{"formula": "orthorhombic GaTeCl", "sg": "Pnnm, No. 58", "case": "vacancy on the Cl sublattice", "xc": "r²SCAN+rVV10 with HSE06 band edges", "no. of unpaired electrons for defect charge +1": 0.00, "no. of unpaired electrons for defect charge 0": 1, "no. of unpaired electrons for defect charge -1": 0.00}
{"formula": "rhombohedral Bi3Se4 (0001) on tetragonal SnO2 (101)", "xc": "r²SCAN+rVV10", "shortest film–substrate distance [Å]": 2.12, "interfacial dipole [eV]": -1.18}
{"formula": "BeTe", "sg": "F-43m", "xc": "r2SCAN", "Te 5s orbital occupancy per atom": 1.4, "occupied Te 5s band centre relative to the VBM [eV]": -11.20, "Te 5p orbital occupancy per atom": 4.1, "occupied Te 5p band centre relative to the VBM [eV]": -2.83}
{"formula": "trigonal Zn6CdMgO8", "sg": "P3m1, No. 156", "xc": "r²SCAN+rVV10", "calculated largest gap near E_F [eV]": 1.207, "calculated electronic gap between occupied and empty levels [eV]": 1.207}